DFT results

r²SCAN predicts that potassium hexafluoropalladate(IV) in P-3m1 has a theoretical density of 3.81 g/cm³ and an atomisation energy per atom of 3.57 eV per atom.